Meep, on r²SCAN predicts that Hf₆Fe₁₆Si₇ (hafnium iron silicide) (space group Fm3̄m, No. 225) has a wire-grid extinction ratio at 365 nm of 28.5 dB and a wire-grid transmittance at 365 nm of 66 %.